DFT results

Ti₂ZnO₄ (Cmcm, #63); DFT (r2SCAN); unit cell volume (28 atoms): 276.6 Å³
TlPuC₂O₆ (C2/c, #15); r²SCAN+U; unit cell volume: 578.4 Å³; number of atoms in the cell: 40; volume per atom: 14.46 Å³
CdSnSeTe (P6₃mc, #186); r²SCAN+rVV10; unit cell volume: 264.8 Å³; number of atoms in the cell: 8; volume per atom: 33.10 Å³
LaMn2Li3 (P6/mmm); MACE-MPA-0 (machine-learned potential) (remark: not the ground state); unit cell volume: 113.4 Å³; number of formula units Z: 1
Ti3C (P3m1); DFT (r2SCAN); unit cell volume: 1148 Å³; number of atoms in the cell: 80
Pt₃DyB₂ (P6/mmm, #191); DFT-PBE; unit cell volume (6 atoms): 85.38 Å³
Al₄Ir₃ (R3̄m, #166); DFT-PBEsol; unit cell volume (hexagonal axes, 21 atoms): 309.5 Å³; volume per atom: 14.74 Å³
TaAs (P-62m); AM05; unit cell volume (6 atoms): 117.0 Å³
Pd5Ag3 (Fmmm); PET-MAD-S 1.6 (machine-learned potential); unit cell volume: 504.2 Å³; number of formula units Z: 4
Cs3Sb2Br9 (P-3m1); DFT (r2SCAN); unit cell volume (Z = 1): 540.3 Å³
CuBaSi (P6₃/mmc, #194); MACE-MPA-0 (machine-learned potential); unit cell volume: 152.1 Å³; number of atoms in the cell: 6; volume per atom: 25.35 Å³
Zn₄CoY (F4̄3m, #216); hybrid DFT (HSE06); unit cell volume (24 atoms): 371.5 Å³
Pb₂Zn₂SSe₂Te (Amm2, #38); DFT-PBEsol; unit cell volume: 470.0 Å³; number of formula units Z: 2
GaAuPtMg₂ (C2/c, #15); SG4; unit cell volume: 357.8 Å³; number of atoms in the cell: 20
2H-aluminum phosphide; r²SCAN+D3(BJ); unit cell volume (4 atoms): 81.34 Å³
Zr₄C₃O (Cmmm, #65); SevenNet-0 (machine-learned potential); unit cell volume: 207.6 Å³; number of atoms in the cell: 16
Hf2Zr2Se3S2Te3 (Pm); DFT (LDA); unit cell volume: 300.5 Å³; number of formula units Z: 1; volume per atom: 25.04 Å³
RuHfSr₂O₆ (I4/m, #87); MACE-MPA-0 (machine-learned potential); unit cell volume (20 atoms): 265.4 Å³
Zn₂RhCa (Cmcm, #63); DFT (r2SCAN); unit cell volume: 300.5 Å³; number of atoms in the cell: 16
Ca4Zn2N2BiSb (P4/mmm); DFT (r2SCAN); unit cell volume (Z = 1): 204.6 Å³
Sn₂CuIr (P3̄m1, #164); r²SCAN+rVV10; unit cell volume (4 atoms): 75.76 Å³
SnGeTe₃ (P2₁/c, #14); r²SCAN+rVV10; unit cell volume: 670.8 Å³; number of atoms in the cell: 20
Hg6S2Se3Te (P3m1); PET-OMat-S (machine-learned potential); unit cell volume (12 atoms): 366.1 Å³; volume per atom: 30.51 Å³
CsNaLi2Lu2O5 (Cmcm); hybrid DFT (HSE06); unit cell volume (Z = 4): 607.2 Å³
RhAuSe₂ (P6₃/mmc, #194); LC-ωPBE; unit cell volume: 169.5 Å³; number of atoms in the cell: 8; volume per atom: 21.18 Å³
Ni₃Au (Pm3̄m, #221); DFT (r2SCAN); unit cell volume: 49.15 Å³; number of atoms in the cell: 4; volume per atom: 12.29 Å³
antifluorite Li2Te (Fm-3m); r²SCAN+D3(BJ); unit cell volume (12 atoms): 270.0 Å³; volume per atom: 22.50 Å³
CuGe2P3 (Imm2); SevenNet-l3i5 (machine-learned potential); unit cell volume: 234.9 Å³; number of atoms in the cell: 12
rock-salt lanthanum nitride; DFT-PBE; unit cell volume (Z = 4): 149.5 Å³
Lu3TaO7 (C2221); DFT (r2SCAN); unit cell volume (44 atoms): 561.0 Å³
zinc-blende Si₀.₅Ge₀.₅; DFT-PBEsol; unit cell volume (8 atoms): 170.1 Å³; volume per atom: 21.26 Å³
SrPbPBr (R3m, #160); rev-vdW-DF2; unit cell volume (hexagonal axes, Z = 3): 370.5 Å³